compound  space group  theory  result
aluminum chloride  R3̄  CHGNet 0.3.0+D3(BJ) (machine-learned potential)  unit cell volume (hexagonal axes) 519.5 Å³; number of formula units Z 6
Zn₂SiGeP₄  I4̄  DFT-PBEsol  volume of the unit cell 307.1 Å³; number of formula units Z 2